{"formula": "Y4GeSeS2", "sg": "P2/m", "xc": "r²SCAN", "interband part of Im ε(ω) at a photon energy of 0.5 eV": 17, "interband part of Im ε(ω) at a photon energy of 0.75 eV": 9.9, "interband part of Im ε(ω) at a photon energy of 1 eV": 5.6, "interband part of Im ε(ω) at a photon energy of 1.25 eV": 3.9, "interband part of Im ε(ω) at a photon energy of 1.5 eV": 3.5, "interband part of Im ε(ω) at a photon energy of 2 eV": 5.7}
{"formula": "YPtSb(110)/LaGaO3(100) interface", "xc": "r2SCAN+rVV10", "work of interfacial separation [J/m2]": 1.44, "minimum interfacial distance [Å]": 2.08, "interface dipole [eV]": -0.308}
{"formula": "AuAg3", "sg": "I4/mmm", "case": "-3% biaxial strain in the (001) plane", "xc": "HSE06", "atomic volume [Å³ per atom]": 17.3}
{"formula": "HfCrAl4", "sg": "Pmma", "xc": "r²SCAN", "maximum spin moment within an atomic sphere [μB]": 1.90}
{"formula": "ordered Rb1.5Na0.5AgSb", "sg": "Pm, #6", "xc": "r2SCAN+rVV10", "formation energy relative to the convex hull [meV per atom]": 29, "cohesive energy per atom [eV/atom]": 2.37, "ρ [g cm⁻³]": 4.46, "spin-orbit-corrected formation energy per atom [eV/atom]": -0.428}
{"formula": "Ti3CAs", "sg": "Cmcm, #63", "xc": "r²SCAN", "formation energy from the elements [eV/atom]": -1.03}
{"formula": "ordered Mg0.4Zn0.6Se0.2S0.8", "sg": "I-4m2, #119", "xc": "r2SCAN+rVV10", "magnetic moment [μ_B/atom]": 0.00}
{"formula": "Cs2SiCl5Br", "sg": "I4mm, #107", "xc": "PET-MAD-S 1.6 (machine-learned potential)", "remark": "without LO-TO splitting", "highest phonon wavenumber at q = 0 (without LO–TO splitting) [cm^-1]": 407}